- trigonal YMgAu2Zn2 in P-3m1: DFT-r2SCAN states at Fermi level with spin-orbit coupling 0.42 per eV per atom
- Mg2Pt3Ge in R-3m: DFT-r2SCAN states at Fermi level with spin-orbit coupling 0.20 per eV per atom